Simulation summary

Crystal & Space group & Case & Theory & Remark & Total density-of-states effective mass at room temperature [m₀] & Effective density of states N_eff at room temperature [×10¹⁹ per cm³] & Modeled Seebeck coefficient at a carrier concentration of 1 × 10¹⁸ cm⁻³ and 300 K [μV K⁻¹] & Calculated maximum power factor S²σ at room temperature [μW/(cm K²)] & ion-clamped dielectric constant & Total dielectric constant (electronic + ionic) \\
\hline
rhombohedral yttrium oxide fluoride & R-3m & holes & PBEsol on HSE06 bands & At their thermal speed the carriers would travel less than 0.5 nm between collisions, so transport in bands, which the calculation assumes, doesn't hold & 8.8 & 66 & 690 & 7.5 & 3.10 & 13.3 \\